HfCuZn (P-6m2) was studied in DFT (r2SCAN), where its unit cell volume equals 47.12 Å³ and its number of atoms in the cell equals 3.
Within DFT (r2SCAN), Hf₂ZrTiPd₄Ge₈ (I4mm) is found to have a unit cell volume of 537.5 Å³ and a number of atoms in the cell of 32.
Within DFT-PBE, Ti₂CuAl (Pmmm) is found to have a unit cell volume (Z = 1) of 61.18 Å³.
Hf₂Ti₂O (P-3m1) was studied in LAK, where its unit cell volume (Z = 1) equals 84.97 Å³ and its volume per atom equals 16.99 Å³.
AgHgPd₂Te₂ (P4mm) was studied in r2SCAN+rVV10, where its unit cell volume equals 127.4 Å³ and its number of atoms in the cell equals 6.
Within DFT (LDA), MgMoO₄ (Cmcm) is found to have a unit cell volume of 300.5 Å³ and a number of formula units Z of 4.
Li2CoMnCl6 (R3) was studied in r2SCAN+U, where its unit cell volume (hexagonal axes, 30 atoms) equals 593.1 Å³.
Within DFT (LDA), Rb2NaZrOF5 (I4mm) is found to have a unit cell volume of 307.9 Å³ and a number of atoms in the cell of 20.
Within DFT (r2SCAN), Cs₂HI (P4/mbm) is found to have a unit cell volume of 344.7 Å³, a number of atoms in the cell of 8 and a volume per atom of 43.09 Å³.
Within SevenNet-0 (machine-learned potential), Pb₂NI (R-3m) is found to have a unit cell volume (hexagonal axes) of 324.4 Å³ and a number of atoms in the cell of 12.
2H-NaTaS₂ was studied in DFT (r2SCAN), where its unit cell volume (8 atoms) equals 140.7 Å³.
Rh₄SbAs₃Se₄ (R3) was studied in hybrid DFT (HSE06), where its unit cell volume (hexagonal axes, Z = 3) equals 647.5 Å³ and its volume per atom equals 17.99 Å³.